According to r2SCAN+rVV10, Rb6AuBr3Cl2 in C2/m has a unit-cell volume (24 atoms) of 921.6 Å³.
According to vdW-DF3-opt1, Ti2Si2MoC5 in P3m1, trigonal has a unit-cell volume (Z = 1) of 119.0 Å³.
According to r2SCAN, LiYbAg2Sb2 in P-3m1, trigonal has a unit-cell volume (Z = 1) of 133.2 Å³.
According to HSE06, Ti6Se5O in P-62m has a unit-cell volume of 186.9 Å³, a number of atoms in the cell of 12 and a volume per atom of 15.57 Å³.
At the r2SCAN level, Mo2Fe5AlB2 in P4/mbm, tetragonal shows a unit-cell volume of 211.6 Å³, a number of atoms in the cell of 20 and a volume per atom of 10.58 Å³.
According to PET-OMat-S (machine-learned potential), GeTaCSn in Pmm2 (remark: doubtful: it relaxed to a cell whose proportions differ from the given one's by over 8%) has a unit-cell volume of 80.44 Å³ and a number of atoms in the cell of 4.
According to r2SCAN, Mn3OsIr8B4 in R3m, rhombohedral has a unit-cell volume (hexagonal axes, 48 atoms) of 594.2 Å³.
According to r2SCAN+rVV10, DyTmGeI2 in R3m, rhombohedral has a unit-cell volume (hexagonal axes) of 473.9 Å³, a number of formula units Z of 3 and a volume per atom of 31.59 Å³.
According to RPBE, ordered Ga0.5In0.5N in P3m1, trigonal has a unit-cell volume of 56.55 Å³, a number of atoms in the cell of 4 and a volume per atom of 14.14 Å³.
According to PBEsol, AgRhCo in Pmm2, orthorhombic has a unit-cell volume of 82.55 Å³ and a number of formula units Z of 2.
At the MACE-MPA-0 (machine-learned potential) level, NiPd3Ge4 in Pm, monoclinic shows a unit-cell volume of 126.4 Å³, a number of atoms in the cell of 8 and a volume per atom of 15.80 Å³.
According to r2SCAN+rVV10, Hg3Se2S in Cmc2_1, orthorhombic has a unit-cell volume of 667.9 Å³ and a number of formula units Z of 4.
At the HSE06 level, D022 niobium trialuminide shows a unit-cell volume of 125.8 Å³ and a number of formula units Z of 2.
At the SevenNet-0 (machine-learned potential) level, Cd2HgTe3 in Cc shows a unit-cell volume of 878.8 Å³ and a number of atoms in the cell of 24.
According to r2SCAN+rVV10, Cd4Te3S in P-4m2, tetragonal has a unit-cell volume of 255.6 Å³ and a number of formula units Z of 1.
According to PBEsol+U, EuCo2Ge2 in I4/mmm has a unit-cell volume (10 atoms) of 164.5 Å³.